Formula	Space group	Case	Functional	Remark	Result
YSiBO5	P31	temperature: 300 K	DFT-r2SCAN	-	lattice contribution to the thermal conductivity 3.7 W/(m K); lattice thermal conductivity κl in the absence of isotopic disorder 3.7 W/(m K); lattice thermal conductivity at a crystallite size of 100 nm 2.9 W/(m K); thermal diffusivity due to phonons 1.5 mm²/s; isochoric volumetric heat capacity 2.41 MJ/(m³ K); anharmonic phonon line width in % of frequency (heat-capacity-weighted average) 1.8
AcSiBO5	P3121	-	DFT-r2SCAN	-	shortest B–O bond length 1.46 Å; shortest Si–O bond length 1.60 Å; shortest Ac–O bond length 2.48 Å
GaSbSe	Pm	-	DFT-r2SCAN	-	bulk elastic modulus 25 GPa
2-MnP4	-	-	rev-vdW-DF2	-	Mn spin moment 0.00 μB
BiN2F5	Immm	+1.2% [010]/[100] shear strain	DFT (LDA)	doubtful: it relaxed to a cell whose proportions differ from the given one's by over 8%	strain energy per atom -0.003 meV/atom; τ 0.098 GPa
Zr6Pt7Al16	Fm-3m	-	DFT-r2SCAN	-	phonon free energy at 50 K 41 meV/atom; phonon free energy at 100 K 38 meV/atom; phonon free energy at 200 K 23 meV/atom; phonon free energy at 298 K -1 meV/atom; phonon free energy at 600 K -117 meV/atom; phonon free energy at 1000 K -330 meV/atom
RbGeVCl6(11-20) surface	P312	film thickness 13.0 Å	DFT-HSE06	-	calculated E_gap 1.99 eV
amorphous Zr64Y36 oxynitride with 50% N	-	-	r²SCAN+rVV10	a learned potential made the glass	volumetric mass density 5.33 g/cm³
Rh(001) on ZrO2(101) (tetragonal zirconia structure)	-	-	r²SCAN+rVV10 with HSE06 band edges	-	Schottky barrier height for electrons 2.21 eV
AgCrZrS4	Imma	-	DFT-HSE06	-	calculated E_gap 1.41 eV
Sr4Mg3Al	P4/mmm	-	DFT-r2SCAN	-	worst-axis resistivity scaling figure of merit ρ0 × λ 23.4 ×10⁻¹⁶ Ω m²
Al4Sb3As	P-43m	As-site O	r²SCAN+rVV10 with HSE06 band edges	further charges may be stable	(+/-) transition level above the valence band 0.74 eV; (+/-) transition level below the conduction band 0.68 eV
Mg2CdZnS4	P-4m2	-	HSE06+BSE	-	index of refraction at 589 nm (excitons included) 2.454
LaMn4Si2	P42/mnm	-	DFT-r2SCAN	-	worst-axis resistivity scaling figure of merit ρ0 × λ 34.6 ×10⁻¹⁶ Ω m²
Pb3GaCl7	C2/m	-	r²SCAN+rVV10	-	energy separation between the two highest valence bands 0.21 eV
CaMg30NbO32	P4/mmm	-	DFT-r2SCAN	-	distance to the convex hull 69 meV/atom; cohesive energy of the solid 5.25 eV per atom; crystal density 3.72 g/cm³